Calculated properties

At the DFT-PBEsol level, ScTaAg in P4/nmm shows a ρ(300 K) of 25 μΩ-cm.